Computed values

formula & space group & theory & DD-r2SCANH minimum direct gap minus fundamental gap [eV] \\
\hline
zirconium germanate & I4$_1$/a & DD-r²SCANH with spin-orbit coupling & 0.16 \\
NaLi$_2$CaAlSiN$_4$ & Pc & DD-r²SCANH & 0.00 \\
scheelite-type strontium molybdate & - & DD-r²SCANH with spin-orbit coupling & 0.00 \\